Y5CoAg4 (space group P4/mmm, No. 123) by DFT (r2SCAN) => average volume per atom 23.0 Å^3/atom